DFT results

Y₃SbO₃ (C2/m)
functional: r2SCAN
highest phonon frequency: 592 cm-1
highest longitudinal phonon frequency at gamma: 590 cm-1
mean phonon frequency: 250 cm-1
Debye temperature of the mean phonon frequency: 481 K
widest phonon gap: 0 cm-1
zero point energy: 46.6 meV/atom

intermetallic Pt₅Al₃ (Cmmm)
functional: HSE06
remark: without LO-TO splitting
top optical phonon: 373 cm⁻¹

SrCaO₂ (strontium calcium oxide) (P3̄m1), P-3m1 order with 38% unlike pairs
functional: M06-2X
calculated band gap: 7.21 eV

Ca2CuAu4Ga3 (P-4m2)
functional: r2SCAN
interband ε2 (0.5 eV): 67
interband ε2 (0.75 eV): 38
interband ε2 (1 eV): 30
interband ε2 (1.25 eV): 26
interband ε2 (1.5 eV): 23
interband ε2 (2 eV): 13